{"formula": "MgCu2SiTe4", "sg": "I-42m", "xc": "GGA-PBEsol", "minimum optical phonon frequency ω_min at the Γ point (imaginary modes negative) [cm^-1]": 42.91, "coefficient of linear expansion at room temperature averaged over the three principal axes [10⁻⁶/K]": 6.317, "mean Gruneisen parameter ⟨γ⟩ (300 K)": 0.719, "Cp at room temperature [J/(mol K)]": 188.88, "S(298.15 K) [J/(mol K)]": 309.68}
{"formula": "CeCoSb3", "sg": "Pbcm", "xc": "r²SCAN", "energy above the hull (EAH) [meV per atom]": 49, "atomization energy per atom [eV atom⁻¹]": 3.86, "total DOS at the Fermi energy [per eV per atom]": 0.57, "Sommerfeld constant without mass enhancement [mJ/(mol K²)]": 6.75, "ρ_calc [g cm⁻³]": 7.83, "formation enthalpy with spin-orbit coupling [eV atom⁻¹]": -0.591}
{"formula": "Zr8C5N3", "sg": "R-3m", "xc": "r²SCAN", "energy above the hull (EAH) [meV per atom]": 6, "atomization energy per atom [eV atom⁻¹]": 7.53, "total DOS at the Fermi energy [per eV per atom]": 0.23, "Sommerfeld constant without mass enhancement [mJ/(mol K²)]": 8.6, "ρ_calc [g cm⁻³]": 6.80}
{"formula": "RbSb2", "sg": "C2/m", "xc": "r2SCAN+rVV10", "phonon entropy Sph(50 K) [J/(mol K)]": 37.8, "phonon entropy Sph(100 K) [J/(mol K)]": 76.5, "phonon entropy Sph(200 K) [J/(mol K)]": 123.9, "phonon entropy Sph(298 K) [J/(mol K)]": 153.0, "phonon entropy Sph(600 K) [J/(mol K)]": 204.6, "phonon entropy Sph(1000 K) [J/(mol K)]": 242.7}
{"formula": "cubic AlAs", "xc": "r2SCAN+rVV10, quasi-harmonic to first order, at constant pressure, with the electrons' part, if any", "heat capacity at constant pressure at room temperature (r2SCAN) [J/(mol K)]": 44.0, "observed": "heat capacity = 46.8 J/(mol K) (300 K, listed as cv)"}
{"formula": "TaCo4Al5", "sg": "P4/mmm", "case": "+1% biaxial strain in the (001) plane", "xc": "PBEsol+DMFT", "electronic specific-heat coefficient γ [mJ/(mol K²)]": 14.54}
{"formula": "Ti2O", "sg": "Pnnm", "xc": "r²SCAN", "energy above the hull (EAH) [meV per atom]": 0.0, "atomization energy per atom [eV atom⁻¹]": 6.06, "total DOS at the Fermi energy [per eV per atom]": 0.36, "Sommerfeld constant without mass enhancement [mJ/(mol K²)]": 2.58, "ρ_calc [g cm⁻³]": 5.12, "observed": "Ti2O (hexagonal, P-3m1): density = 5 g/cm³ (X-ray density)"}
{"formula": "MoRh2Co", "sg": "Cmcm", "xc": "PBEsol+DMFT", "electronic specific-heat coefficient γ [mJ/(mol K²)]": 13.016}
{"formula": "Sc6Mg2C", "sg": "Fm-3m", "xc": "r²SCAN", "energy above the hull (EAH) [meV per atom]": 0.0, "atomization energy per atom [eV atom⁻¹]": 4.14, "total DOS at the Fermi energy [per eV per atom]": 0.88, "Sommerfeld constant without mass enhancement [mJ/(mol K²)]": 18.72, "ρ_calc [g cm⁻³]": 2.78}
{"formula": "rock-salt TiN", "sg": "Fm-3m", "xc": "first-order quasi-harmonic phonons in HSE06 (with r2SCAN's k-mesh correction)", "orientationally averaged CLTE at room temperature calculated with HSE06 [10⁻⁶/K]": 6.9, "mean linear thermal expansion coefficient from 300 to 1000 K calculated with HSE06 [10⁻⁶/K]": 8.5, "Grüneisen γ (300 K, HSE06)": 1.91, "thermal pressure coefficient γV at room temperature calculated with HSE06 [MPa/K]": 6.25, "Reuss bound on the bulk modulus at room temperature calculated with the HSE06 hybrid functional [GPa]": 300.3, "HSE06 isobaric heat capacity at room temperature [J/(mol K)]": 37.4, "observed": "linear thermal expansion coefficient = 9.3 10⁻⁶/K (cubic), bulk modulus = 288 GPa (rock salt (B1)), heat capacity = 37.1 J/(mol K) (298.15 K)"}
{"formula": "Au2SbI", "sg": "C2/m", "xc": "PET-MAD, harmonic, on a structure that the potential relaxed and DFT didn't", "upper-to-lower edge frequency ratio of the lowest phonon band gap (machine-learning potential, 1 if no gap)": 1, "EZP (ML potential) [meV per atom]": 14.8, "MLIP vibrational entropy S_vib at 298 K [J/(mol K)]": 208.8}
{"formula": "CuS3O9", "sg": "Cc", "xc": "r²SCAN", "phonon entropy Sph(50 K) [J/(mol K)]": 31, "phonon entropy Sph(100 K) [J/(mol K)]": 91, "phonon entropy Sph(200 K) [J/(mol K)]": 190, "phonon entropy Sph(298 K) [J/(mol K)]": 268, "phonon entropy Sph(600 K) [J/(mol K)]": 441, "phonon entropy Sph(1000 K) [J/(mol K)]": 590}
{"formula": "rocksalt InP", "sg": "Fm-3m", "xc": "r²SCAN", "phonon entropy Sph(50 K) [J/(mol K)]": 9.4, "phonon entropy Sph(100 K) [J/(mol K)]": 28.0, "phonon entropy Sph(200 K) [J/(mol K)]": 56.2, "phonon entropy Sph(298 K) [J/(mol K)]": 74.8, "phonon entropy Sph(600 K) [J/(mol K)]": 108.8, "phonon entropy Sph(1000 K) [J/(mol K)]": 134.2, "observed": "InP (F-43m): standard entropy = 14.28 cal/(mol K) (298 K)"}
{"formula": "BaZnPtTe3", "sg": "Cmc21", "xc": "PET-MAD, harmonic, at constant volume, on a structure that the potential relaxed and DFT didn't", "harmonic heat capacity at 298 K by a learned potential [J/(mol K)]": 145.8}
{"formula": "Nb7B4C4", "sg": "Immm", "xc": "r2SCAN, harmonic", "r2SCAN first phonon gap ω_top/ω_bottom (no gap = 1)": 1.47, "E_ZPE (r2SCAN) [meV per atom]": 77.2, "lattice vibrational entropy (r2SCAN, T = 298 K) [J/(mol K)]": 236}
{"formula": "Pt6Al2B", "sg": "Fm-3m", "xc": "r²SCAN", "energy above the hull (EAH) [meV per atom]": 109, "atomization energy per atom [eV atom⁻¹]": 5.86, "total DOS at the Fermi energy [per eV per atom]": 0.46, "Sommerfeld constant without mass enhancement [mJ/(mol K²)]": 9.63, "ρ_calc [g cm⁻³]": 15.84, "formation enthalpy with spin-orbit coupling [eV atom⁻¹]": -0.554}
{"formula": "La3IrZn3", "sg": "C2/m", "xc": "r²SCAN", "energy above the hull (EAH) [meV per atom]": 61, "atomization energy per atom [eV atom⁻¹]": 3.80, "total DOS at the Fermi energy [per eV per atom]": 0.82, "Sommerfeld constant without mass enhancement [mJ/(mol K²)]": 13.58, "ρ_calc [g cm⁻³]": 7.75, "formation enthalpy with spin-orbit coupling [eV atom⁻¹]": -0.457}
{"formula": "orthorhombic BeSiN2", "sg": "Pna21", "xc": "r²SCAN", "constant-volume heat capacity at 50 K [J/(mol K)]": 0.8, "constant-volume heat capacity at 100 K [J/(mol K)]": 6.0, "constant-volume heat capacity at 200 K [J/(mol K)]": 28.4, "constant-volume heat capacity at 298 K [J/(mol K)]": 50.0, "constant-volume heat capacity at 600 K [J/(mol K)]": 81.6, "constant-volume heat capacity at 1000 K [J/(mol K)]": 92.4}
{"formula": "Au2Ga", "sg": "Cmc21", "xc": "r²SCAN", "energy above the hull (EAH) [meV per atom]": 20, "atomization energy per atom [eV atom⁻¹]": 3.36, "total DOS at the Fermi energy [per eV per atom]": 0.16, "Sommerfeld constant without mass enhancement [mJ/(mol K²)]": 1.17, "ρ_calc [g cm⁻³]": 14.93, "formation enthalpy with spin-orbit coupling [eV atom⁻¹]": -0.142}
{"formula": "YFe5Ga7", "sg": "Imm2", "xc": "r²SCAN", "energy above the hull (EAH) [meV per atom]": 0.0, "atomization energy per atom [eV atom⁻¹]": 3.91, "total DOS at the Fermi energy [per eV per atom]": 0.42, "Sommerfeld constant without mass enhancement [mJ/(mol K²)]": 12.9, "ρ_calc [g cm⁻³]": 7.48}
{"formula": "Ag9InAl2", "sg": "P4/mmm", "xc": "r²SCAN", "energy above the hull (EAH) [meV per atom]": 36, "atomization energy per atom [eV atom⁻¹]": 2.98, "total DOS at the Fermi energy [per eV per atom]": 0.30, "Sommerfeld constant without mass enhancement [mJ/(mol K²)]": 8.4, "ρ_calc [g cm⁻³]": 9.17}
{"formula": "BaAg2SiSe4", "sg": "I222", "xc": "r2SCAN+rVV10", "constant-volume heat capacity at 50 K [J/(mol K)]": 94.4, "constant-volume heat capacity at 100 K [J/(mol K)]": 144.0, "constant-volume heat capacity at 200 K [J/(mol K)]": 176.8, "constant-volume heat capacity at 298 K [J/(mol K)]": 188.0, "constant-volume heat capacity at 600 K [J/(mol K)]": 196.8, "constant-volume heat capacity at 1000 K [J/(mol K)]": 198.4}
{"formula": "beta-PaH3", "xc": "r²SCAN", "energy above the hull (EAH) [meV per atom]": 0.0, "atomization energy per atom [eV atom⁻¹]": 3.76, "total DOS at the Fermi energy [per eV per atom]": 0.78, "Sommerfeld constant without mass enhancement [mJ/(mol K²)]": 7.32, "ρ_calc [g cm⁻³]": 10.29, "formation enthalpy with spin-orbit coupling [eV atom⁻¹]": -0.416, "observed": "PaH3 (α, Pm-3n): density = 10.87 g/cm³"}
{"formula": "MgCrSi", "sg": "P4/nmm", "case": "double counting: fixed, bands: r2scan, kelvin: 600", "xc": "r2SCAN+DMFT at 600 K with a fixed double counting", "percentage of magnetic-ion-derived states at the poorer edge of the DMFT gap Eg, reported as 0 if Eg is zero or set by a wide band [%]": 0.00, "electronic heat capacity coefficient by DMFT [mJ/(mol K²)]": 24}
{"formula": "Ca5C4S", "sg": "Cm", "xc": "r²SCAN", "energy above the hull (EAH) [meV per atom]": 119, "atomization energy per atom [eV atom⁻¹]": 4.94, "total DOS at the Fermi energy [per eV per atom]": 0.37, "Sommerfeld constant without mass enhancement [mJ/(mol K²)]": 8.8, "ρ_calc [g cm⁻³]": 2.05}
{"formula": "CuCo6Pd", "sg": "Amm2", "xc": "PBEsol+DMFT", "electronic specific-heat coefficient γ [mJ/(mol K²)]": 209.84}
{"formula": "Pt6Pd5Si", "sg": "Cmmm", "xc": "PBEsol+DMFT", "electronic specific-heat coefficient γ [mJ/(mol K²)]": 32.71}
{"formula": "Ni2Pt3", "sg": "I4/mmm", "xc": "PBEsol+DMFT at 600 K with a fixed double counting", "percentage of magnetic-ion-derived states at the poorer edge of the DMFT gap Eg, reported as 0 if Eg is zero or set by a wide band [%]": 0.00, "electronic heat capacity coefficient by DMFT [mJ/(mol K²)]": 33.5}
{"formula": "Y3SnSe2", "sg": "Immm", "xc": "r2SCAN+rVV10", "energy above the hull (EAH) [meV per atom]": 0.0, "atomization energy per atom [eV atom⁻¹]": 5.36, "total DOS at the Fermi energy [per eV per atom]": 0.29, "Sommerfeld constant without mass enhancement [mJ/(mol K²)]": 4.14, "ρ_calc [g cm⁻³]": 5.81, "formation enthalpy with spin-orbit coupling [eV atom⁻¹]": -1.708}
{"formula": "Sr2MgSn6", "sg": "P-3m1", "xc": "r²SCAN", "energy above the hull (EAH) [meV per atom]": 54, "atomization energy per atom [eV atom⁻¹]": 3.15, "total DOS at the Fermi energy [per eV per atom]": 0.41, "Sommerfeld constant without mass enhancement [mJ/(mol K²)]": 8.73, "ρ_calc [g cm⁻³]": 5.81, "formation enthalpy with spin-orbit coupling [eV atom⁻¹]": -0.392}
{"formula": "Y6AlSe3S2", "sg": "C2/m", "xc": "r²SCAN", "energy above the hull (EAH) [meV per atom]": 46, "atomization energy per atom [eV atom⁻¹]": 5.30, "total DOS at the Fermi energy [per eV per atom]": 0.40, "Sommerfeld constant without mass enhancement [mJ/(mol K²)]": 11.2, "ρ_calc [g cm⁻³]": 5.05}
{"formula": "La2(SeO4)3", "sg": "R-3c", "xc": "r²SCAN", "phonon entropy Sph(50 K) [J/(mol K)]": 87, "phonon entropy Sph(100 K) [J/(mol K)]": 185, "phonon entropy Sph(200 K) [J/(mol K)]": 338, "phonon entropy Sph(298 K) [J/(mol K)]": 456, "phonon entropy Sph(600 K) [J/(mol K)]": 702, "phonon entropy Sph(1000 K) [J/(mol K)]": 906, "observed": "La2(SeO4)3 (phase not stated): standard entropy = 81 cal/(mol K) (298 K)"}